First-principles data

vdW-DF-C09 gives LiNi [R-3m] (on the lattice of MgNi) (remark: doubtful: the average over energy may be far from the value at the Fermi level itself, and can even change the other way) a density of states within about 0.2 eV of the Fermi level of 1.155 states/eV per atom. r²SCAN0 gives Cs2Li4Br5Cl [I-42m] (at 1 GPa) a calculated smallest direct gap of 7.129 eV. PBEsol+DMFT at 600 K with a fixed double counting, paramagnetic gives CrIn$_4$ [Im-3m] a paramagnet's gap by DMFT of 0.0 eV, a mass enhancement by DMFT of 1.99, an electronic heat capacity coefficient γ by DMFT, per formula unit of 3.2 mJ/(mol K²), an instantaneous local moment by DMFT of 2.449 μB and a lasting local moment by DMFT of 0.90 μB. r²SCAN predicts that Zr$_2$SnSiO$_8$ [Imm2] has a mean electron mass of 0.57 m_e. LDA gives Cu$_3$FeSe$_4$ [P-43m] an energy of formation of -0.18 eV/atom. r²SCAN+U gives K$_2$CrF$_5$ [Pnma] an energy of formation of -3.14 eV/atom. r²SCAN+U predicts that the (001) surface of HoCrO3 [Pnma] has a surface energy of 1.89 J/m2. r²SCAN and r²SCAN+rVV10 gives CsYCdSe$_3$ [Cmcm] an electronic permittivity of 5.09, an ionic permittivity of 5.94, a refractive index of 2.26, a birefringence of 0.318, a reflectance below the gap of 0.149 and an electronic polarisability of 25.7 Å³ per formula unit.